{"compound": "θ-Al2O3", "space_group": "#12", "system": "diffusion of Al-site Fe via Al vacancies, q = -3, unpaired electrons: 5", "method": "HSE06 hybrid DFT", "migration energy barrier along the [0 1 0] direction [eV]": 2.52, "energy of the highest-lying transition state in which the impurity atom moves [eV]": 2.10}
{"compound": "rutile SnO2", "system": "diffusion of O-site F via O vacancies, q = +1", "method": "RPA+ on r2SCAN's orbitals", "remark": "The lowest form has the vacancy as far from the guest as the definition allows, so they may repel, and be kept together only by the definition; In r2SCAN, at the highest saddle, a mostly filled level lies 0.13 eV above the host's conduction edge, so with that method's gap the defect may not hold this charge there; r2SCAN's gap at that k-point is only 0.48 eV in one structure, and the RPA is unsure at small gaps; r2SCAN's own value at that k-point differs by 0.89 eV from that with the cell's usual sampling, so the defect's levels disperse or its state differs; this method missed its lab check", "Em (3D) [eV]": 2.67}
{"compound": "bixbyite Sc2O3", "space_group": "#206", "system": "Co_i migration, q = +3", "method": "r2SCAN meta-GGA", "remark": "r2SCAN's barrier changed by -0.30 eV from the smaller supercell to the larger, so it may not be converged in the cell's size; At the highest saddle the closed shell isn't the lowest electronic state; If the spin changes on the way, to 2 unpaired electrons, the barrier in r2SCAN in the smaller cell could be as low as 2.16 eV; If the spin changes on the way, to 4 unpaired electrons, the barrier in r2SCAN could be as low as 2.07 eV; If the spin changes on the way, to 4 unpaired electrons, the barrier in HSE06 could be as low as 1.94 eV", "Em (3D) [eV]": 2.96}
{"compound": "Cu2O", "space_group": "Pn-3m", "system": "Cu migration by the vacancy mechanism, charge: 1, path: the easiest", "method": "r2SCAN on a learned potential's paths", "E_mig [eV]": 0.36}
{"compound": "AlAs", "system": "Br migration by the interstitial mechanism, zinc-blende, charge +1", "method": "r2SCAN meta-GGA", "remark": "not checked against measurements", "Em (3D) [eV]": 1.27}
{"compound": "AlTi2N MAX phase", "system": "vacancy-mediated N self-diffusion, path: the easiest", "method": "r2SCAN on a learned potential's paths", "E_mig [eV]": 3.62}
{"compound": "α-quartz SiO2", "system": "As_i migration, q = +1", "method": "RPA+ on HSE06's orbitals", "remark": "This record's closed shell isn't the defect's lowest state; In HSE06 the form with 2 unpaired electrons is 0.06 eV lower, and its own barrier is 0.20 eV; The lowest form's or the saddle's largest moves, in the smaller cell and then in HSE06, add up to over 0.8 Å, so HSE06's value is less sure; r2SCAN's value in the smaller cell, where this and the later corrections are taken, differs from the larger cell's by 0.29 eV; In earlier runs, with structures that HSE06 relaxed itself, its barrier was 0.55 eV, so r2SCAN's may not suit this or the later methods; this method missed its lab check", "diffusion barrier along [0 0 1] [eV]": 0.35}
{"compound": "diamond-cubic Si", "system": "Zn_i migration, q = +2", "method": "RPA+ on r2SCAN's orbitals", "Em (3D) [eV]": 0.40}
{"compound": "zircon-type ZrSiO4", "space_group": "#141", "system": "He_i migration, q = 0", "method": "r2SCAN meta-GGA", "migration energy barrier along the [0 0 1] direction [eV]": 0.05, "activation barrier for 3D migration (upper bound) [eV]": 0.47}
{"compound": "wurtzite AlN", "system": "Ni_i migration, q = 0", "method": "HSE06 hybrid DFT", "remark": "this method missed its lab check", "diffusion barrier in the (0 0 1) plane [eV]": 0.91}
{"compound": "Nb2Ba4O9", "space_group": "#176", "system": "vacancy-mediated Ba self-diffusion, ion charge: 2, path: the easiest", "method": "HSE06 on a learned potential's paths", "E_mig [eV]": 0.95}
{"compound": "ordered zinc blende In0.5Ga0.5As", "system": "C_i migration, q = +2", "method": "RPA+ on HSE06's orbitals", "remark": "The program warned of gap_may_close", "diffusion barrier in the (0 0 1) plane [eV]": 0.89}
{"compound": "bulk 2H-WS2", "space_group": "#194", "system": "Ru_i migration, q = 0, unpaired electrons: 2", "method": "HSE06 hybrid DFT", "migration energy in the (0 0 1) plane [eV]": 0.87}
{"compound": "bixbyite Y2O3", "space_group": "#206", "system": "diffusion of Y-site Sc via Y vacancies, q = -3", "method": "HSE06 hybrid DFT", "Em (3D) [eV]": 2.60, "energy of the highest-lying transition state in which the impurity atom moves [eV]": 2.60}
{"compound": "Hg2Cd3SeS4", "space_group": "I-4m2", "system": "Cd migration by the vacancy mechanism, charge: 2, path: the easiest", "method": "r2SCAN+rVV10 on a learned potential's paths", "E_mig [eV]": 0.76}
{"compound": "RhNi8Sc3", "space_group": "#160", "system": "vacancy-mediated Ni self-diffusion, path: the easiest", "method": "r2SCAN on a learned potential's paths", "E_mig [eV]": 1.09}